Calculated properties

GdSiI [P-3m1]; r2SCAN+rVV10; sizes of spin moments (with spin-orbit coupling, Gd): 7.05 μB
LaO2 [Cmcm]; r²SCAN; volume: 14 Å³ per atom
La4NiPt2 [C2/m]; r²SCAN; volume: 29 Å³ per atom
BaMn2Fe4O11 [Cc]; r2SCAN+U; hole mass (along b): 1.1 m_e; hole mass (at 6° from a): 1.8 m_e; hole mass (at 6° from the normal to the ab plane): 5.4 m_e
Ag2CuGeTe4 [I-42m]; r²SCAN; density: 6.106 g/cm³; mean distance to the nearest neighbour: 2.622 Å; lattice constant a: 5.991 Å; lattice constant c: 13.06 Å; mean distance from the Cu site to its 4 nearest neighbours: 2.566 Å
ordered Zr0.75Ti0.25O2 [P-43m], +1.6% biaxial strain in the (001) plane; r2SCAN+D3(BJ)-ATM; static dielectric constant: 30
Hg3Sn3S2Te4 [P4mm]; PBEsol; density of states within about 0.4 eV of the Fermi level: 0.342 states/eV per atom
Ca2Pt3InGe4 [P-4m2]; r²SCAN; states at the Fermi level: 0.38 per eV per atom
Pd9SnSb2 [P4/mmm]; r²SCAN (remark: metallic, and in good metals electrons carry most of the heat); bulk over shear modulus: 3.34; longitudinal sound speed: 4.46 km/s; transverse sound speed: 2.07 km/s; mean sound speed: 2.33 km/s; Debye temperature: 274 K; minimum lattice thermal conductivity: 0.75 W/(m K)
Ag2TiV2S6 [C2/m]; r²SCAN; Neel temperature: 161 K; mean field temperature: 730 K; Curie Weiss temperature: 730 K; magnon bandwidth: 329 meV
Mg2NiIr3Ge4 [P-4m2]; r²SCAN; mean Bader basin volume (Mg): 6.5 Å³; mean Bader basin volume (Ni): 13.3 Å³; mean Bader basin volume (Ir): 25.1 Å³; mean Bader basin volume (Ge): 15.5 Å³
TlBiMnF6 [P-31c]; r2SCAN+U; effective density of valence states at 300 K: 2.1e+20 per cm³; distance to the next valence band of its spin: 0.00 eV; distance to the valence top of the other spin: 1.01 eV